Calculated properties

Task: estimate the r2SCAN result for La3NiN [Pnma].
Answer: volume of the conventional unit cell (Z = 4) 473.8 Å³

Task: estimate the rMS-RPBEl result for AlGaSi2O6 [P31m].
Answer: volume of the conventional unit cell 116.8 Å³, number of atoms in the cell 10 and volume per atom 11.68 Å³

Q: What does vdW-DF-cx give for rhombohedral NaNbO2 [R3m]?
A: The volume of the conventional unit cell (hexagonal axes) is 133.0 Å³ and the number of formula units Z is 3.

Q: What does PBEsol give for orthorhombic TeSO4 [Ima2]?
A: The volume of the conventional unit cell (Z = 4) is 354.1 Å³.

Q: What does rev-vdW-DF2 give for trigonal Pt2Ga3 [P-3m1]?
A: The volume of the conventional unit cell (Z = 1) is 83.85 Å³ and the volume per atom is 16.77 Å³.

Task: estimate the PBEsol result for Ni5Ga3 [Cmmm].
Answer: volume of the conventional unit cell 182.8 Å³ and number of atoms in the cell 16

Q: What does r2SCAN give for monoclinic Au3Zn5Cu3 [Cm]?
A: The volume of the conventional unit cell (Z = 2) is 310.8 Å³.

Task: estimate the r2SCAN result for CeInNSe2 [P4/nmm].
Answer: volume of the conventional unit cell 219.1 Å³ and number of formula units Z 2

Task: estimate the r2SCAN result for tetragonal Pb3MgSe4 [P4/mmm].
Answer: volume of the conventional unit cell 221.2 Å³ and number of formula units Z 1

Task: estimate the HSE06 result for orthorhombic Na4Au2PBi [Amm2].
Answer: volume of the conventional unit cell 393.0 Å³ and number of atoms in the cell 16

Q: What does r2SCAN give for Hg2Sn2AsSb3 [Amm2]?
A: The volume of the conventional unit cell (32 atoms) is 1073 Å³.

Task: estimate the PBEsol result for Zr2Ta5 [I4/mmm].
Answer: volume of the conventional unit cell (Z = 2) 264.9 Å³ and volume per atom 18.92 Å³

Task: estimate the r2SCAN+U result for tetragonal Mn5Fe2O8 [I-4m2].
Answer: volume of the conventional unit cell 403.2 Å³ and number of formula units Z 2

Q: What does PBEsol give for tetragonal CeAu4Zn2 [I4/mmm]?
A: The volume of the conventional unit cell (Z = 2) is 251.6 Å³.

Q: What does r2SCAN+rVV10 give for tetragonal AgBi4Cu3O4S4 [P-42m]?
A: The volume of the conventional unit cell is 260.5 Å³ and the number of atoms in the cell is 16.

Q: What does SevenNet-l3i5 (machine-learned potential) give for InGa2AlAs4 [Cm]?
A: The volume of the conventional unit cell is 402.7 Å³ and the number of formula units Z is 2.

Q: What does PBEsol give for tetragonal Mn8Ge [I4/mmm]?
A: The volume of the conventional unit cell (Z = 2) is 193.0 Å³.

Q: What does GFN1-xTB (tight binding) give for Ga3Al3As5P [Cm]?
A: The volume of the conventional unit cell (Z = 2) is 541.8 Å³.

Q: What does AM05 give for RuTe2 [Pa-3]?
A: The volume of the conventional unit cell (Z = 4) is 263.6 Å³.

Task: estimate the r2SCAN+rVV10 result for cubic ScIrSn [F-43m].
Answer: volume of the conventional unit cell (12 atoms) 252.2 Å³

Q: What does SCAN give for tetragonal NaBeAs [P4/nmm]?
A: The volume of the conventional unit cell is 103.2 Å³ and the number of atoms in the cell is 6.

Q: What does PET-MAD-S 1.6 (machine-learned potential) give for tetragonal Ba2Zr6BCl17 [I4/m]?
A: The volume of the conventional unit cell (Z = 2) is 1358 Å³ and the volume per atom is 26.12 Å³.

Q: What does r2SCAN+U give for rhombohedral Li2PbMnF6 [R3]?
A: The volume of the conventional unit cell (hexagonal axes, Z = 3) is 354.6 Å³ and the volume per atom is 11.82 Å³.

Q: What does r2SCAN+rVV10 give for orthorhombic Rb2CdGeS4 [Pca21]?
A: The volume of the conventional unit cell (64 atoms) is 1761 Å³.